DFT results

tetragonal Pt6NbLi (space group P4/mmm, No. 123) / r2SCAN / 450 nm reflectance: 66 % / 550 nm reflectance: 62 % / 633 nm reflectance: 59 % / 650 nm reflectance: 59 %
Ta2NbMoB4 (space group Amm2) / r2SCAN / 450 nm reflectance: 45 % / 550 nm reflectance: 54 % / 633 nm reflectance: 57 % / 650 nm reflectance: 58 %
tetragonal Bi4Ti (space group P4/mcc, No. 124) / r2SCAN+rVV10 / 450 nm reflectance: 58 % / 550 nm reflectance: 57 % / 633 nm reflectance: 60 % / 650 nm reflectance: 59 %
Sc3PdS (space group Cmcm) / r2SCAN / 450 nm reflectance: 30 % / 550 nm reflectance: 40 % / 633 nm reflectance: 51 % / 650 nm reflectance: 52 %
tetragonal AgPdHf (space group P4/nmm, No. 129) / r2SCAN / 450 nm reflectance: 45 % / 550 nm reflectance: 44 % / 633 nm reflectance: 43 % / 650 nm reflectance: 43 %
tetragonal Ru2FeTa (space group P4/mmm, No. 123) / r2SCAN / 450 nm reflectance: 58 % / 550 nm reflectance: 61 % / 633 nm reflectance: 60 % / 650 nm reflectance: 60 %
tetragonal GaIrNiV (space group I-4m2, No. 119) / r2SCAN / 450 nm reflectance: 58 % / 550 nm reflectance: 56 % / 633 nm reflectance: 53 % / 650 nm reflectance: 52 %
tetragonal Ru5FeV4 (space group P4/mmm, No. 123) / r2SCAN / 450 nm reflectance: 64 % / 550 nm reflectance: 60 % / 633 nm reflectance: 59 % / 650 nm reflectance: 59 %